DFT (LDA) predicts that PdAu₂Ag₂Sb (space group P4̄m2) has a volume of the unit cell of 119.6 Å³, a number of atoms in the cell of 6 and a volume per atom of 19.94 Å³.
r2SCANh predicts that GaTi2TaO8 (space group P2/c) has a volume of the unit cell of 248.9 Å³ and a number of atoms in the cell of 24.
r2SCAN+rVV10 predicts that Cs2PaOCl5 (space group I4mm) has a volume of the unit cell (18 atoms) of 562.7 Å³.
HISS predicts that CdGaSbSe (space group R3m) has a volume of the unit cell (hexagonal axes) of 340.9 Å³ and a number of formula units Z of 3.
PET-MAD-S 1.6 (machine-learned potential) gives ZrTaWC₃ (space group P3m1) a volume of the unit cell (6 atoms) of 68.40 Å³.
SevenNet-l3i5 (machine-learned potential) predicts that Ag₂Cu₃Se₄ (space group P4̄3m) has a volume of the unit cell (Z = 1) of 199.3 Å³.
PET-OMat-S (machine-learned potential) predicts that BaSrCa4O6 (space group C2/m) has a volume of the unit cell of 383.5 Å³ and a number of formula units Z of 2.
DFT (r2SCAN) gives Y5Bi2O6F9 (space group Cmc21) a volume of the unit cell (Z = 4) of 1242 Å³ and a volume per atom of 14.11 Å³.
vdW-DF3-opt2 gives Sc₂Ni₄BCSi₂ (space group Amm2) a volume of the unit cell of 231.1 Å³ and a number of formula units Z of 2.
DFT-PBEsol predicts that ordered Sr₀.₅Ca₀.₅Mn₂Ge₂ (space group Cmmm) has a volume of the unit cell (20 atoms) of 347.0 Å³.
DFT-PBEsol gives ordered In₀.₅Ga₀.₅As₀.₅P₀.₅ (space group I2₁2₁2₁) a volume of the unit cell (16 atoms) of 383.1 Å³ and a volume per atom of 23.94 Å³.
DFT (r2SCAN) predicts that Pd8Ag3 (space group C2/m) has a volume of the unit cell (Z = 2) of 342.5 Å³.
r2SCAN+D4 predicts that rhombohedral ZnIn₂S₄ (space group R3m) has a volume of the unit cell (hexagonal axes, Z = 3) of 478.8 Å³.
DFT (r2SCAN) gives Hf2TaAg (space group Ama2) a volume of the unit cell (16 atoms) of 310.2 Å³ and a volume per atom of 19.39 Å³.
DFT-PBEsol predicts that SrPbHfZrO6 (space group R3m) has a volume of the unit cell (hexagonal axes, 30 atoms) of 425.5 Å³.
PET-OMat-S (machine-learned potential) predicts that B1 PbS has a volume of the unit cell (Z = 4) of 216.4 Å³.
revTPSS gives MnCu₃ (space group Pm3̄m) (remark: not the ground state) a volume of the unit cell (Z = 1) of 47.91 Å³ and a volume per atom of 11.98 Å³.
DFT (r2SCAN) predicts that Ta5NbC2As2 (space group Amm2) has a volume of the unit cell of 294.4 Å³, a number of formula units Z of 2 and a volume per atom of 14.72 Å³.
r2SCAN+SOC gives Mo₅As₂P₃ (space group P6̄m2) a volume of the unit cell of 150.8 Å³ and a number of formula units Z of 1.
DFT-PBE gives LiPN2 (space group I-42d) a volume of the unit cell (16 atoms) of 153.6 Å³ and a volume per atom of 9.598 Å³.
DFT (r2SCAN) predicts that alpha-NbPd₃ has a volume of the unit cell of 123.2 Å³ and a number of formula units Z of 2.
r2SCAN+rVV10 predicts that ordered Ta₁.₅Nb₀.₅NiSi₂ (space group Cm) has a volume of the unit cell of 277.8 Å³ and a number of atoms in the cell of 20.
DFT-PBEsol predicts that Ca₂SiO₄ (space group Fddd) has a volume of the unit cell of 726.7 Å³ and a number of atoms in the cell of 56.
HSE06+D3 gives cyclododecasulfur (S) a volume of the unit cell (24 atoms) of 598.8 Å³ and a volume per atom of 24.95 Å³.